DFT results

Compound; Symmetry; System; Method; Result
PbCdSn2Se4; Pm; Sb substituting for Sn (site 2 of 2), 1 in 8; r²SCAN+rVV10; theoretical E_LUMO − E_HOMO 0.000 eV
trigonal HfSnS3Se; P3m1, trigonal; P_S (site 4 of 6), substituted fraction x = 1/18; HISS; "theoretical E_LUMO − E_HOMO 1.060 eV; total magnetization of the cell 1 μB; largest local spin magnetic moment μ_spin 0.502 μB"